CuNiSbS3 [P212121] / r2SCAN+SOC (remark: The undoped crystal's own electrons and holes change the coefficient by 10 μV/K or more up to 10¹⁹ per cm³ at 600 K and up to 10²⁰ at 900 K, and the second set's often at heavier doping and lower temperature too. Those values hang on the gap, and on giving electrons and holes the same relaxation time. r2SCAN usually makes a gap too narrow) / undoped conductivity over relaxation time (300 K): 0.00026 ×10¹⁸ per Ω m s / undoped conductivity over relaxation time (600 K): 0.091 ×10¹⁸ per Ω m s / undoped conductivity over relaxation time (900 K): 0.77 ×10¹⁸ per Ω m s
Mg4SnGe [R-3m] / HSE06+SOC / undoped conductivity over relaxation time (a, 300 K): 0.16 ×10¹⁸ per Ω m s / undoped conductivity over relaxation time (a, 600 K): 1.6 ×10¹⁸ per Ω m s / undoped conductivity over relaxation time (a, 900 K): 4.9 ×10¹⁸ per Ω m s / undoped conductivity over relaxation time (c, 300 K): 0.060 ×10¹⁸ per Ω m s / undoped conductivity over relaxation time (c, 600 K): 0.72 ×10¹⁸ per Ω m s / undoped conductivity over relaxation time (c, 900 K): 2.7 ×10¹⁸ per Ω m s
SrAu2O4 [I41/a] / r2SCAN+SOC / undoped conductivity over relaxation time (900 K): 0.00011 ×10¹⁸ per Ω m s
Lu3BC3 [Cmcm] / r2SCAN+SOC (remark: The undoped crystal's own electrons and holes change the coefficient by 10 μV/K or more up to 10²¹ per cm³ at 300 K, up to 10²¹ at 600 K and up to 10²¹ at 900 K, and the second set's often at heavier doping and lower temperature too. Those values, of which some even have their sign reversed, hang on the overlap, and on giving electrons and holes the same relaxation time. r2SCAN can close a real gap) / undoped conductivity over relaxation time (300 K): 87 ×10¹⁸ per Ω m s / undoped conductivity over relaxation time (600 K): 88 ×10¹⁸ per Ω m s / undoped conductivity over relaxation time (900 K): 90 ×10¹⁸ per Ω m s
SrIn2N2 [P63/mmc] / HSE06+SOC / undoped conductivity over relaxation time (a, 600 K): 6.1e-05 ×10¹⁸ per Ω m s / undoped conductivity over relaxation time (a, 900 K): 0.0042 ×10¹⁸ per Ω m s / undoped conductivity over relaxation time (c, 600 K): 0.00015 ×10¹⁸ per Ω m s / undoped conductivity over relaxation time (c, 900 K): 0.0091 ×10¹⁸ per Ω m s
SrYScTe4 [P2/m] / r2SCAN+SOC (remark: The undoped crystal's own electrons and holes change the coefficient by 10 μV/K or more up to 10¹⁸ per cm³ at 600 K and up to 10¹⁹ at 900 K, and the second set's often at heavier doping and lower temperature too. Those values hang on the gap, and on giving electrons and holes the same relaxation time. r2SCAN usually makes a gap too narrow. HSE06 gives these bands a gap of 0.73 eV) / undoped conductivity over relaxation time (best conducting, 300 K): 0.0011 ×10¹⁸ per Ω m s / undoped conductivity over relaxation time (best conducting, 600 K): 0.13 ×10¹⁸ per Ω m s / undoped conductivity over relaxation time (best conducting, 900 K): 0.84 ×10¹⁸ per Ω m s / undoped conductivity over relaxation time (second, 300 K): 0.00090 ×10¹⁸ per Ω m s / undoped conductivity over relaxation time (second, 600 K): 0.10 ×10¹⁸ per Ω m s / undoped conductivity over relaxation time (second, 900 K): 0.66 ×10¹⁸ per Ω m s
In4SnS8 (stannum indium sulfide) [R3m] / HSE06+SOC / undoped conductivity over relaxation time (900 K): 0.0081 ×10¹⁸ per Ω m s
Bi3O3S [R-3] / HSE06+SOC / undoped conductivity over relaxation time (300 K): 47 ×10¹⁸ per Ω m s / undoped conductivity over relaxation time (600 K): 53 ×10¹⁸ per Ω m s / undoped conductivity over relaxation time (900 K): 57 ×10¹⁸ per Ω m s
In2Se2S [C2/m] / r2SCAN+SOC / undoped conductivity over relaxation time (best conducting, 900 K): 0.00072 ×10¹⁸ per Ω m s / undoped conductivity over relaxation time (second, 900 K): 0.00049 ×10¹⁸ per Ω m s / undoped conductivity over relaxation time (third, 900 K): 0.00037 ×10¹⁸ per Ω m s
Cu2TiTe3 [C2/m] / r2SCAN+SOC (remark: The undoped crystal's own electrons and holes change the coefficient by 10 μV/K or more up to 10²⁰ per cm³ at 300 K, up to 10²⁰ at 600 K and up to 10²⁰ at 900 K, and the second set's often at heavier doping and lower temperature too. Those values hang on the overlap, and on giving electrons and holes the same relaxation time. r2SCAN can close a real gap) / undoped conductivity over relaxation time (300 K): 2.6 ×10¹⁸ per Ω m s / undoped conductivity over relaxation time (600 K): 6.4 ×10¹⁸ per Ω m s / undoped conductivity over relaxation time (900 K): 10 ×10¹⁸ per Ω m s
K2CuNbSe4 [Fddd] / r2SCAN+SOC / undoped conductivity over relaxation time (900 K): 0.00013 ×10¹⁸ per Ω m s
Ba2Ca2P2S [I4/mmm] / r2SCAN+SOC (remark: The undoped crystal's own electrons and holes change the coefficient by 10 μV/K or more up to 10¹⁹ per cm³ at 900 K, and the second set's often at heavier doping and lower temperature too. Those values hang on the gap, and on giving electrons and holes the same relaxation time. r2SCAN usually makes a gap too narrow. HSE06 gives these bands a gap of 1.13 eV) / undoped conductivity over relaxation time (a, 600 K): 0.0040 ×10¹⁸ per Ω m s / undoped conductivity over relaxation time (a, 900 K): 0.092 ×10¹⁸ per Ω m s / undoped conductivity over relaxation time (c, 600 K): 0.0023 ×10¹⁸ per Ω m s / undoped conductivity over relaxation time (c, 900 K): 0.038 ×10¹⁸ per Ω m s
ThGeTe [I4/mmm] / r2SCAN+SOC (remark: The undoped crystal's own electrons and holes change the coefficient by 10 μV/K or more up to 10²⁰ per cm³ at 300 K, up to 10²¹ at 600 K and up to 10²¹ at 900 K, and the second set's often at heavier doping and lower temperature too. Those values, of which some even have their sign reversed, hang on the overlap, and on giving electrons and holes the same relaxation time. r2SCAN can close a real gap. HSE06 gives these bands no gap) / undoped conductivity over relaxation time (a, 600 K): 240 ×10¹⁸ per Ω m s / undoped conductivity over relaxation time (a, 900 K): 290 ×10¹⁸ per Ω m s / undoped conductivity over relaxation time (c, 300 K): 57 ×10¹⁸ per Ω m s / undoped conductivity over relaxation time (c, 600 K): 60 ×10¹⁸ per Ω m s / undoped conductivity over relaxation time (c, 900 K): 63 ×10¹⁸ per Ω m s
NbSiSb [P4/nmm] / r2SCAN+SOC (remark: The undoped crystal's own electrons and holes change the coefficient by 10 μV/K or more up to 10²¹ per cm³ at 300 K, up to 10²¹ at 600 K and up to 10²¹ at 900 K, and the second set's often at heavier doping and lower temperature too. Those values, of which some even have their sign reversed, hang on the overlap, and on giving electrons and holes the same relaxation time. HSE06 gives these bands no gap) / undoped conductivity over relaxation time (a, 300 K): 100 ×10¹⁸ per Ω m s / undoped conductivity over relaxation time (a, 600 K): 100 ×10¹⁸ per Ω m s / undoped conductivity over relaxation time (a, 900 K): 110 ×10¹⁸ per Ω m s / undoped conductivity over relaxation time (c, 300 K): 95 ×10¹⁸ per Ω m s / undoped conductivity over relaxation time (c, 600 K): 96 ×10¹⁸ per Ω m s / undoped conductivity over relaxation time (c, 900 K): 97 ×10¹⁸ per Ω m s
LiBaGe2 [Pnma] / r2SCAN+SOC (remark: The undoped crystal's own electrons and holes change the coefficient by 10 μV/K or more up to 10²¹ per cm³ at 300 K, up to 10²¹ at 600 K and up to 10²¹ at 900 K, and the second set's often at heavier doping and lower temperature too. Those values hang on the overlap, and on giving electrons and holes the same relaxation time. r2SCAN can close a real gap. HSE06 gives these bands no gap) / undoped conductivity over relaxation time (c, 300 K): 15 ×10¹⁸ per Ω m s / undoped conductivity over relaxation time (c, 600 K): 17 ×10¹⁸ per Ω m s / undoped conductivity over relaxation time (c, 900 K): 19 ×10¹⁸ per Ω m s
In4SiS4 [Cc] / HSE06+SOC / undoped conductivity over relaxation time (600 K): 0.00010 ×10¹⁸ per Ω m s / undoped conductivity over relaxation time (900 K): 0.0081 ×10¹⁸ per Ω m s
iridarsenite (iridium diarsenide) [P21/c] / HSE06+SOC / undoped conductivity over relaxation time (best conducting, 600 K): 4.8e-05 ×10¹⁸ per Ω m s / undoped conductivity over relaxation time (best conducting, 900 K): 0.0065 ×10¹⁸ per Ω m s / undoped conductivity over relaxation time (second, 600 K): 3.6e-05 ×10¹⁸ per Ω m s / undoped conductivity over relaxation time (second, 900 K): 0.0050 ×10¹⁸ per Ω m s / undoped conductivity over relaxation time (third, 600 K): 2.7e-05 ×10¹⁸ per Ω m s / undoped conductivity over relaxation time (third, 900 K): 0.0042 ×10¹⁸ per Ω m s
BiPtSbO6 [P-31c] / r2SCAN+SOC / undoped conductivity over relaxation time (a, 900 K): 0.00051 ×10¹⁸ per Ω m s / undoped conductivity over relaxation time (c, 900 K): 0.00083 ×10¹⁸ per Ω m s
LaCoC2 [Cc] / r2SCAN+SOC (remark: The undoped crystal's own electrons and holes change the coefficient by 10 μV/K or more up to 10²⁰ per cm³ at 300 K, up to 10²¹ at 600 K and up to 10²¹ at 900 K, and the second set's often at heavier doping and lower temperature too. Those values, of which some even have their sign reversed, hang on the gap, and on giving electrons and holes the same relaxation time. r2SCAN usually makes a gap too narrow. HSE06 gives these bands a gap of 0.31 eV) / undoped conductivity over relaxation time (best conducting, 300 K): 5.4 ×10¹⁸ per Ω m s / undoped conductivity over relaxation time (best conducting, 600 K): 15 ×10¹⁸ per Ω m s / undoped conductivity over relaxation time (best conducting, 900 K): 25 ×10¹⁸ per Ω m s / undoped conductivity over relaxation time (second, 300 K): 3.7 ×10¹⁸ per Ω m s / undoped conductivity over relaxation time (second, 600 K): 11 ×10¹⁸ per Ω m s / undoped conductivity over relaxation time (second, 900 K): 21 ×10¹⁸ per Ω m s
Ba3Sn2 [P43212] / HSE06+SOC / undoped conductivity over relaxation time (a, 600 K): 0.011 ×10¹⁸ per Ω m s / undoped conductivity over relaxation time (a, 900 K): 0.15 ×10¹⁸ per Ω m s
YbMgGa4 [P-6m2] / r2SCAN+SOC (remark: The undoped crystal's own electrons and holes change the coefficient by 10 μV/K or more up to 10²¹ per cm³ at 300 K, up to 10²¹ at 600 K and up to 10²¹ at 900 K, and the second set's often at heavier doping and lower temperature too. Those values, of which some even have their sign reversed, hang on the overlap, and on giving electrons and holes the same relaxation time. r2SCAN can close a real gap. HSE06 gives these bands no gap) / undoped conductivity over relaxation time (a, 300 K): 190 ×10¹⁸ per Ω m s / undoped conductivity over relaxation time (a, 600 K): 220 ×10¹⁸ per Ω m s / undoped conductivity over relaxation time (a, 900 K): 270 ×10¹⁸ per Ω m s / undoped conductivity over relaxation time (c, 300 K): 68 ×10¹⁸ per Ω m s / undoped conductivity over relaxation time (c, 600 K): 72 ×10¹⁸ per Ω m s / undoped conductivity over relaxation time (c, 900 K): 76 ×10¹⁸ per Ω m s
CdSnSbAs [I212121] / r2SCAN+SOC (remark: The undoped crystal's own electrons and holes change the coefficient by 10 μV/K or more up to 10¹⁹ per cm³ at 300 K, up to 10¹⁹ at 600 K and up to 10²⁰ at 900 K, and the second set's often at heavier doping and lower temperature too. Those values, of which some even have their sign reversed, hang on the gap, and on giving electrons and holes the same relaxation time. r2SCAN usually makes a gap too narrow. HSE06 gives these bands a gap of 0.01 eV) / undoped conductivity over relaxation time (c, 300 K): 0.55 ×10¹⁸ per Ω m s / undoped conductivity over relaxation time (c, 600 K): 1.5 ×10¹⁸ per Ω m s / undoped conductivity over relaxation time (c, 900 K): 3.1 ×10¹⁸ per Ω m s
Al2SbAs [I-42d] / HSE06+SOC / undoped conductivity over relaxation time (a, 900 K): 0.00025 ×10¹⁸ per Ω m s / undoped conductivity over relaxation time (c, 900 K): 0.00023 ×10¹⁸ per Ω m s
Ga3AsTe2Se [Cm] / r2SCAN+SOC (remark: The undoped crystal's own electrons and holes change the coefficient by 10 μV/K or more up to 10¹⁸ per cm³ at 900 K, and the second set's often at heavier doping and lower temperature too. Those values hang on the gap, and on giving electrons and holes the same relaxation time. r2SCAN usually makes a gap too narrow. HSE06 gives these bands a gap of 1.31 eV) / undoped conductivity over relaxation time (best conducting, 600 K): 0.0010 ×10¹⁸ per Ω m s / undoped conductivity over relaxation time (best conducting, 900 K): 0.038 ×10¹⁸ per Ω m s / undoped conductivity over relaxation time (second, 600 K): 0.00087 ×10¹⁸ per Ω m s / undoped conductivity over relaxation time (second, 900 K): 0.033 ×10¹⁸ per Ω m s / undoped conductivity over relaxation time (third, 600 K): 0.00052 ×10¹⁸ per Ω m s / undoped conductivity over relaxation time (third, 900 K): 0.020 ×10¹⁸ per Ω m s
Ta2PtSe7 [C2/m] / r2SCAN+SOC (remark: The undoped crystal's own electrons and holes change the coefficient by 10 μV/K or more up to 10²⁰ per cm³ at 300 K, up to 10²¹ at 600 K and up to 10²¹ at 900 K, and the second set's often at heavier doping and lower temperature too. Those values, of which some even have their sign reversed, hang on the overlap, and on giving electrons and holes the same relaxation time. r2SCAN can close a real gap. HSE06 gives these bands no gap) / undoped conductivity over relaxation time (third, 300 K): 3.1 ×10¹⁸ per Ω m s / undoped conductivity over relaxation time (third, 600 K): 2.9 ×10¹⁸ per Ω m s / undoped conductivity over relaxation time (third, 900 K): 2.7 ×10¹⁸ per Ω m s
Cu3PS4 (copper thiophosphate) [Pmn21] / r2SCAN+SOC (remark: The undoped crystal's own electrons and holes change the coefficient by 10 μV/K or more up to 10¹⁸ per cm³ at 900 K, and the second set's often at heavier doping and lower temperature too. Those values hang on the gap, and on giving electrons and holes the same relaxation time. r2SCAN usually makes a gap too narrow. HSE06 gives these bands a gap of 2.24 eV) / undoped conductivity over relaxation time (a, 900 K): 0.0049 ×10¹⁸ per Ω m s / undoped conductivity over relaxation time (b, 900 K): 0.0011 ×10¹⁸ per Ω m s / undoped conductivity over relaxation time (c, 900 K): 0.0024 ×10¹⁸ per Ω m s
CdZn3O4 [P3m1] / r2SCAN+SOC (remark: The undoped crystal's own electrons and holes change the coefficient by 10 μV/K or more up to 10¹⁸ per cm³ at 600 K and up to 10¹⁹ at 900 K, and the second set's often at heavier doping and lower temperature too. Those values, of which some even have their sign reversed, hang on the gap, and on giving electrons and holes the same relaxation time. r2SCAN usually makes a gap too narrow. HSE06 gives these bands a gap of 1.70 eV) / undoped conductivity over relaxation time (a, 600 K): 0.027 ×10¹⁸ per Ω m s / undoped conductivity over relaxation time (a, 900 K): 0.29 ×10¹⁸ per Ω m s / undoped conductivity over relaxation time (c, 600 K): 0.027 ×10¹⁸ per Ω m s / undoped conductivity over relaxation time (c, 900 K): 0.29 ×10¹⁸ per Ω m s
Pb7SnTe8 [Fm-3m] / r2SCAN+SOC (remark: The undoped crystal's own electrons and holes change the coefficient by 10 μV/K or more up to 10¹⁹ per cm³ at 300 K, up to 10¹⁹ at 600 K and up to 10²⁰ at 900 K, and the second set's often at heavier doping and lower temperature too. Those values, of which some even have their sign reversed, hang on the overlap, and on giving electrons and holes the same relaxation time. r2SCAN can close a real gap. HSE06 gives these bands no gap) / undoped conductivity over relaxation time (300 K): 1.1 ×10¹⁸ per Ω m s / undoped conductivity over relaxation time (600 K): 2.8 ×10¹⁸ per Ω m s / undoped conductivity over relaxation time (900 K): 6.2 ×10¹⁸ per Ω m s
monoclinic Pt3Si / r2SCAN+SOC (remark: The undoped crystal's own electrons and holes change the coefficient by 10 μV/K or more up to 10²¹ per cm³ at 300 K, up to 10²¹ at 600 K and up to 10²¹ at 900 K, and the second set's often at heavier doping and lower temperature too. Those values hang on the overlap, and on giving electrons and holes the same relaxation time) / undoped conductivity over relaxation time (third, 300 K): 49 ×10¹⁸ per Ω m s / undoped conductivity over relaxation time (third, 600 K): 57 ×10¹⁸ per Ω m s / undoped conductivity over relaxation time (third, 900 K): 67 ×10¹⁸ per Ω m s
PtSiSb [Pbca] / HSE06+SOC / undoped conductivity over relaxation time (300 K): 0.0016 ×10¹⁸ per Ω m s / undoped conductivity over relaxation time (600 K): 0.20 ×10¹⁸ per Ω m s / undoped conductivity over relaxation time (900 K): 1.3 ×10¹⁸ per Ω m s
AgZn2InS4 [I-42m] / r2SCAN+SOC / undoped conductivity over relaxation time (a, 900 K): 0.00070 ×10¹⁸ per Ω m s / undoped conductivity over relaxation time (c, 900 K): 0.00067 ×10¹⁸ per Ω m s
MgZnSnSe4 [I-4] / r2SCAN+SOC / undoped conductivity over relaxation time (a, 900 K): 0.00023 ×10¹⁸ per Ω m s / undoped conductivity over relaxation time (c, 900 K): 0.00018 ×10¹⁸ per Ω m s